We ran WC on Pd8Cu (I4/mmm) and found that its unit-cell volume (18 atoms) is 257.2 Å³.
When SrZnSi2O6 (I4/m, #87) is calculated with DFT-PBE, the cell volume V is 529.2 Å³ and the number of atoms in the cell is 40.
We ran DFT (LDA) on Pd4Ag2ZnHg (P4/mmm) and found that its cell volume V is 120.3 Å³ and its number of formula units Z is 1.
When RbZrTi4NbSi10As2 (Pmmn) is calculated with DFT-r2SCAN, the unit cell volume is 647.5 Å³ and the number of formula units Z is 2.
We ran r²SCAN+rVV10 on BaAtI (P4/nmm, #129) and found that its unit cell volume is 267.2 Å³ and its number of atoms in the cell is 6.
We ran r²SCAN+D3(BJ) on Cu2Br3Cl (Pm) (remark: doubtful) and found that its unit cell volume is 146.2 Å³ and its number of atoms in the cell is 6.
When AcNbO4 (P2/c, #13) is calculated with DFT-r2SCAN, the unit cell volume (12 atoms) is 177.1 Å³.
When K2CdZrO4 (I-4, #82) is calculated with DFT (LDA), the conventional cell volume (16 atoms) is 280.6 Å³ and the volume per atom is 17.54 Å³.
We ran DFT-r2SCAN on Ca2ZrF8 (P-421c, #114) and found that its cell volume (22 atoms) is 299.0 Å³ and its volume per atom is 13.59 Å³.
When Zr4ZnGa3 (Imm2, #44) is calculated with DFT-r2SCAN, the cell volume V (Z = 2) is 306.9 Å³.
We ran DFT-r2SCAN on zinc-blende ZnSe (F-43m) and found that its unit cell volume (Z = 4) is 180.8 Å³.
When ZrGe2 (zirconium digermanide) (Fddd, #70) is calculated with DFT-r2SCAN, the unit cell volume is 433.8 Å³ and the number of atoms in the cell is 24.